Calculated properties

At the MACE-MPA-0 (machine-learned potential) level, Ta2CuCo3Ni2 in Cmmm shows a unit cell volume of 197.8 Å³ and a number of formula units Z of 2.
At the LDA level, MgCdSSe in P3m1 shows a unit cell volume (4 atoms) of 97.73 Å³.